Calculated properties

TiSSe in P3m1, no. 156 by rVV10 => cell volume V (12 atoms) 254.4 Å³
InCuPI in I2<sub>1</sub>2<sub>1</sub>2<sub>1</sub>, no. 24 by PBE => cell volume V 449.7 Å³, number of atoms in the cell 16
Hf3IrCu2 in P-3m1 by r2SCAN => cell volume V (Z = 1) 101.6 Å³
Nb<sub>3</sub>Fe<sub>3</sub>Al<sub>2</sub> intermetallic in R-3m, no. 166 by r2SCAN => cell volume V (hexagonal axes) 1404 Å³, number of formula units Z 12